Simulation summary

We ran DFT-PBEsol on KNaIn2Si2 (space group P4mm, No. 99) and found that its cell volume is 156.8 Å³ and its number of formula units Z is 1.

We ran DFT (r2SCAN) on MgAu2Sn (space group P4/mmm) and found that its cell volume (4 atoms) is 77.88 Å³ and its volume per atom is 19.47 Å³.

When InGa3SbAs3 (space group Pm, No. 6) is calculated with DFT (r2SCAN), the cell volume is 205.4 Å³, the number of formula units Z is 1 and the volume per atom is 25.67 Å³.

When RbNa2MnBr6 (space group P1, No. 1) is calculated with r2SCAN+U+rVV10, the cell volume (10 atoms) is 308.2 Å³.